At the DFT (r2SCAN) level, LiBaGaN2 (C2/m) shows a principal EFG component V_zz at the Li site of 0.103 ×10²¹ V/m², an EFG asymmetry (Li) of 0.57, a magnitude of C_Q(Li) of 0.100 MHz, a position of the highest-frequency peak in the lithium NQR spectrum of 0.053 MHz, a principal EFG component V_zz at the Ba site of -20.4 ×10²¹ V/m² and an EFG asymmetry (Ba) of 0.83.